First-principles data

tetragonal Sr₄Sb₂O (space group #107) | r²SCAN (remark: without LO-TO splitting) | top zone-centre optical mode 296 cm-1
Ti7F27 (space group R-3) | r2SCAN+U | volume 13 Å^3/atom
cubic ZnF₂ (space group #227) | r²SCAN | crystallographic density Dx 2.06 g cm⁻³ | E_coh per atom 3.46 eV/atom [experimental value: ZnF2 (P42/mnm): density = 5 g/cm³ (298 K), cohesive energy = 244.8 kcal/mol]
triclinic Mg₃Si₂S₇ (space group #1) | HSEsol | calculated energy band gap 4.2 eV